Calculated properties

With r2SCAN, we obtain for Sc6As3P2S in #12 an interband ε2 at 3 eV of 11 and an interband ε2 at 5 eV of 8.8. With r2SCAN, we obtain for the Ca-Pt-Zn compound Ca2Pt3Zn in #166 an interband ε2 at 0.5 eV of 35, an interband ε2 at 0.75 eV of 66, an interband ε2 at 1 eV of 34, an interband ε2 at 1.25 eV of 30, an interband ε2 at 1.5 eV of 22 and an interband ε2 at 2 eV of 18. With r2SCAN, we obtain for the barium zinc gallium germanide Ba2Zn4Ga3Ge in #115 an interband ε2 at 0.5 eV of 69, an interband ε2 at 0.75 eV of 35, an interband ε2 at 1 eV of 24, an interband ε2 at 1.25 eV of 19, an interband ε2 at 1.5 eV of 18 and an interband ε2 at 2 eV of 17. With r²SCAN+rVV10, we obtain for AgTe2Se4 in #2 an interband ε2 at 3 eV of 21 and an interband ε2 at 5 eV of 2.7. With r2SCAN, we obtain for the magnesium nickel nitride Mg2Ni6N in #225 an interband ε2 at 3 eV of 12 and an interband ε2 at 5 eV of 6.8. With r2SCAN, we obtain for the Sr-Ca-Zn-Ga compound SrCaZn2Ga2 in #164 an interband ε2 at 0.5 eV of 13, an interband ε2 at 0.75 eV of 22, an interband ε2 at 1 eV of 20, an interband ε2 at 1.25 eV of 33, an interband ε2 at 1.5 eV of 28 and an interband ε2 at 2 eV of 21. With r2SCAN, we obtain for cubic Laves phase LuIr2 an interband ε2 at 0.5 eV of 74, an interband ε2 at 0.75 eV of 76, an interband ε2 at 1 eV of 70, an interband ε2 at 1.25 eV of 49, an interband ε2 at 1.5 eV of 38 and an interband ε2 at 2 eV of 39. Calculations on the platinum zinc silicide PtZnSi in #62 with r2SCAN yield an interband ε2 at 0.5 eV of 14, an interband ε2 at 0.75 eV of 19, an interband ε2 at 1 eV of 30, an interband ε2 at 1.25 eV of 41, an interband ε2 at 1.5 eV of 31 and an interband ε2 at 2 eV of 21.